Calculated properties

Calculations on CsTlSiS3 (P-1) with r²SCAN+rVV10 yield a mean atoms-in-molecules (AIM) charge on Cs of 0.83 e, a mean atoms-in-molecules (AIM) charge on Tl of 0.60 e, a mean atoms-in-molecules (AIM) charge on Si of 2.68 e and a mean atoms-in-molecules (AIM) charge on S of -1.37 e.
With DFT-r2SCAN, we obtain for monoclinic VP₂ (C2/m) a mean atoms-in-molecules (AIM) charge on V of 1.23 e and a mean atoms-in-molecules (AIM) charge on P of -0.61 e.